CrTiZr2Hf2N6 (space group C2, No. 5) was studied in r²SCAN (remark: not the ground state), where its magnetic moment per formula unit equals 3.19 μB.

MgMoN2 (space group P63/mmc) was studied in r2SCANh, where its magnetic moment per formula unit equals 0.00 μB.

Within HSE06, Ta12CuAg3O32 (space group P222, No. 16) is found to have a magnetic moment per formula unit of 0.00 μB.

Within r²SCAN, Pb2Pd2K (space group I4/mmm, No. 139) is found to have a magnetic moment per formula unit of 0.00 μB.

Within GGA-PBEsol, TlPt8Ba3 (space group R3m, No. 160) is found to have a magnetic moment per formula unit of 0.00 μB.

Within r2SCAN+rVV10, Sn3Pb7Au3Pt7Zr4Sc3Th3 (space group P3m1, No. 156) is found to have a magnetic moment per formula unit of 0.00 μB.

Eu2MgAg (space group Amm2) was studied in GGA-PBE, where its magnetic moment per formula unit equals 0.00 μB.

Within r²SCAN, TiCu2Cs2Se4 (space group P4_2/mcm, No. 132) is found to have a magnetic moment per formula unit of 0.00 μB.

BiPtBaF (space group P4/nmm, No. 129) was studied in r²SCAN, where its magnetic moment per formula unit equals 0.00 μB.

TaZrAsS (space group P3m1, No. 156) was studied in GGA-PBE, where its magnetic moment per formula unit equals 0.00 μB.

WOI3 (space group P4_2/mnm, No. 136) was studied in r2SCAN+rVV10, where its magnetic moment per formula unit equals 0.00 μB.

AlInCu2Se2S2 (space group P1, No. 1) was studied in r²SCAN, where its magnetic moment per formula unit equals 0.00 μB.

CoAg2Sb (space group Fm-3m, No. 225) was studied in GGA-PBE (remark: not the ground state), where its magnetic moment per formula unit equals 1.39 μB.

Y3AsSe3 (space group I4132) was studied in r²SCAN, where its magnetic moment per formula unit equals 0.00 μB.

Within r²SCAN, InYb3F (space group Pm-3m, No. 221) is found to have a magnetic moment per formula unit of 0.00 μB.

Sr3Pd4H12 (space group P4/mmm) was studied in r²SCAN, where its magnetic moment per formula unit equals 0.00 μB.